DFT results

Ag3 P1 S4 (#31); MACE-MPA-0 (machine-learned potential); unit cell volume (Z = 2): 355.5 Å³
Cd2 O3 Sr1 (#71); LDA; cell volume (Z = 2): 172.0 Å³
zinc-blende CoO (F-43m); r2SCAN; unit cell volume: 91.20 Å³; number of atoms in the cell: 8
BaLaPS (Pnma); r2SCAN+rVV10; unit cell volume: 492.5 Å³; number of formula units Z: 4
Ge5 Ta3 (#123); PBEsol; volume of the unit cell (Z = 1): 132.3 Å³
RhNiCu5 (Cm); PBEsol; unit cell volume: 161.9 Å³; number of formula units Z: 2; volume per atom: 11.56 Å³
h-WO$_{3}$ (#191); SOGGA; unit cell volume (12 atoms): 180.3 Å³
zinc blende BeO; WC; unit cell volume: 54.78 Å³; number of atoms in the cell: 8
GaAlNP (P3m1); LDA; unit cell volume: 117.1 Å³; number of atoms in the cell: 8
Li1 N1 Sn1 (#186); r2SCAN; unit-cell volume (6 atoms): 93.30 Å³
Cs1 Ga1 Se2 (#15); HSE06; conventional cell volume: 576.1 Å³; number of atoms in the cell: 16
Ni2GeSi (P4/nmm); PET-OMat-S (machine-learned potential); unit cell volume (8 atoms): 99.17 Å³
Al1 Ta1 (#65); WC; cell volume V (4 atoms): 65.76 Å³
YScCTe (P-6m2); HSE06; unit cell volume: 161.2 Å³; number of formula units Z: 2
Cr1 F2 Hg2 (#127); r2SCAN+rVV10; conventional cell volume: 182.1 Å³; number of formula units Z: 2
Hf2 Ir1 Mn3 Ti2 (#47); MACE-MPA-0 (machine-learned potential); volume of the conventional unit cell (8 atoms): 120.6 Å³; volume per atom: 15.07 Å³
wolframite-type MgMoO$_{4}$; PET-OMat-S (machine-learned potential); volume of the conventional unit cell: 134.7 Å³; number of formula units Z: 2
NbNi3 (Pm-3m); MACE-MPA-0 (machine-learned potential); unit cell volume (Z = 1): 50.47 Å³
Nb6 V7 (#166); PBE; cell volume V (hexagonal axes): 618.5 Å³; number of atoms in the cell: 39; volume per atom: 15.86 Å³
N3 W2 (#115); r2SCAN; unit cell volume (Z = 1): 48.45 Å³; volume per atom: 9.690 Å³
Mg5 O6 Zn1 (#12); PBE; cell volume V (Z = 2): 232.3 Å³
Be3 Hg4 Se2 Te5 (#160); PBE0+SOC; unit cell volume (hexagonal axes): 1165 Å³; number of atoms in the cell: 42
SrSi2 (P4332); r2SCAN; volume of the conventional unit cell (Z = 4): 280.2 Å³
Cr2 Mn1 O8 (#147); r2SCAN+rVV10; volume of the conventional unit cell: 141.4 Å³; number of atoms in the cell: 11
Nb1 O1 S1 (#31); PBEsol; unit cell volume (6 atoms): 92.41 Å³
CdSn2TeO8 (C2/c); r2SCAN; cell volume V (48 atoms): 581.8 Å³
In1 N3 Sc2 (#164); PBE; cell volume V: 72.21 Å³; number of atoms in the cell: 6; volume per atom: 12.03 Å³
Co1 Ga1 Ge4 Re2 (#34); PBEsol; conventional cell volume (32 atoms): 466.9 Å³
Ag3 Cs4 F12 K1 (#139); r2SCAN; conventional cell volume: 741.6 Å³; number of atoms in the cell: 40; volume per atom: 18.54 Å³
Cd1 S1 (#186); PET-OMat-S (machine-learned potential); cell volume V: 313.8 Å³; number of atoms in the cell: 12
double perovskite La$_{2}$NiPtO$_{6}$; r2SCAN; unit cell volume: 248.6 Å³; number of atoms in the cell: 20
KBaHf2O6 (Fm-3m); PBEsol; unit-cell volume: 571.7 Å³; number of atoms in the cell: 40